First-principles data

RbPt2S3 (space group #166), absolute temperature 300 K by DFT-r2SCAN -> median group speed of heat-carrying modes in the direction of best heat conduction 1.3 km/s, τ_median of heat carriers along the axis of largest κ 9.7 ps
La2Zr2O5S2 (space group I4/mmm), at 300 K by DFT-r2SCAN -> median group speed of heat-carrying modes in the direction of best heat conduction 2.5 km/s, τ_median of heat carriers along the axis of largest κ 14 ps
LuP3O9 (space group #9), absolute temperature 300 K by DFT-r2SCAN -> median group velocity v_g of the heat carriers 1.9 km/s
VPd2 (space group Immm), at 300 K by DFT-r2SCAN -> median heat-carrier speed in the least thermally conductive direction 2.0 km/s, median lifetime of heat-carrying phonons along the direction of lowest thermal conductivity 7.8 ps
Mg2Pt3O8 (space group #12), absolute temperature 300 K by DFT-r2SCAN -> median heat-carrier speed in the least thermally conductive direction 2.1 km/s, median lifetime of heat-carrying phonons along the direction of lowest thermal conductivity 68 ps
YPaS4 (space group #12), absolute temperature 600 K by r²SCAN+rVV10 -> median heat-carrier speed in the least thermally conductive direction 1.4 km/s, median lifetime of heat-carrying phonons along the direction of lowest thermal conductivity 17 ps
AlPoBr (space group #14), absolute temperature 300 K by r²SCAN+rVV10 -> median heat-carrier speed in the least thermally conductive direction 0.68 km/s, median lifetime of heat-carrying phonons along the direction of lowest thermal conductivity 13 ps
ScSbO4 (space group #65), absolute temperature 300 K by DFT-r2SCAN -> median heat-carrier speed in the least thermally conductive direction 2.7 km/s, median lifetime of heat-carrying phonons along the direction of lowest thermal conductivity 15 ps